First-principles data

formula & symmetry & method & vibrational entropy (50 K) [J/(mol K)] & vibrational entropy (100 K) [J/(mol K)] & vibrational entropy (200 K) [J/(mol K)] & vibrational entropy (298 K) [J/(mol K)] & vibrational entropy (600 K) [J/(mol K)] & vibrational entropy (1000 K) [J/(mol K)] \\
\hline
Na$_3$PtH$_4$ & Cmcm & r2SCAN meta-GGA & 25.6 & 70.4 & 139.2 & 188.0 & 290.4 & 377.6 \\
K$_2$Mg$_2$Si$_2$O$_7$ & P-31m & r2SCAN meta-GGA & 6 & 39 & 130 & 211 & 395 & 550 \\
KBi$_2$CuS$_4$ & Cmc2$_1$ & r2SCAN meta-GGA & 54.4 & 131.2 & 244.0 & 318.4 & 453.6 & 555.2 \\
DyPtBi & F-43m & r2SCAN meta-GGA & 21.0 & 57.0 & 103.8 & 132.9 & 184.5 & 222.6 \\
soddyite (U$_2$SiO$_8$·2H$_2$O) & - & r2SCAN meta-GGA & 31 & 94 & 212 & 313 & 532 & 716 \\
LiCoF$_4$ & P2$_1$/c & r²SCAN+U & 6.0 & 28.8 & 82.8 & 127.8 & 222.0 & 295.8 \\
SrH$_4$P$_2$O$_6$ & P-1 & r²SCAN+rVV10 & 18 & 60 & 138 & 199 & 344 & 477 \\
Na$_4$VO$_4$(OH) & Pnma & r2SCAN meta-GGA & 19 & 69 & 169 & 248 & 410 & 540 \\
Ba$_3$AlS$_4$Br & Pnma & r²SCAN+rVV10 & 49.5 & 131.4 & 250.2 & 330.3 & 480.6 & 594.0 \\
Cs$_3$NaCr$_2$O$_8$ & P-3m1 & r2SCAN meta-GGA & 78 & 179 & 325 & 427 & 637 & 806 \\
orthorhombic Sr2Si & Pnma & r2SCAN meta-GGA & 18.9 & 49.5 & 93.6 & 121.8 & 173.1 & 211.2 \\
NiBSe$_3$ & C2/m & r²SCAN+rVV10 & 10.5 & 37.5 & 90.5 & 130.0 & 209.0 & 270.5 \\
SrP2 & P21/c & r2SCAN meta-GGA & 11.1 & 33.6 & 69.9 & 95.7 & 145.2 & 183.0 \\
SrCaGa$_2$N$_2$ & P4mm & r2SCAN meta-GGA & 16.2 & 54.6 & 122.4 & 171.6 & 268.2 & 342.6 \\
BaPdO$_3$ & P6$_3$cm & r2SCAN meta-GGA & 12.5 & 35.5 & 78.5 & 114.0 & 190.5 & 252.0 \\
Cr2VO5 & I41/amd & r²SCAN+U & 4.8 & 24.0 & 77.6 & 128.0 & 244.0 & 340.0 \\
melilite-type Sr$_2$ZnGe$_2$OS$_6$ & - & r2SCAN meta-GGA & 37 & 116 & 253 & 354 & 550 & 700 \\
delafossite AgRhO$_2$ & - & r2SCAN meta-GGA & 8.8 & 26.0 & 58.0 & 85.6 & 145.6 & 194.4 \\
YAgTeS & R-3m & r²SCAN+rVV10 & 28.4 & 69.2 & 126.0 & 163.2 & 231.2 & 281.6 \\
CsTbZnSe3 & Cmcm & r²SCAN+rVV10 & 43.8 & 108.0 & 197.4 & 253.8 & 357.0 & 433.2 \\
Sc$_3$GaO & Pm-3m & r2SCAN meta-GGA & 8.0 & 36.0 & 91.0 & 132.0 & 213.0 & 275.5 \\
Cd2TeSe & P-4m2 & r²SCAN+rVV10 & 38.8 & 83.6 & 144.0 & 182.0 & 250.4 & 301.2 \\
half-Heusler HfCoBi & F-43m & r2SCAN meta-GGA & 11.4 & 37.5 & 79.2 & 106.8 & 157.8 & 195.6 \\
OsPS & P21/c & r2SCAN meta-GGA & 2.4 & 12.0 & 37.5 & 60.0 & 107.1 & 144.0 \\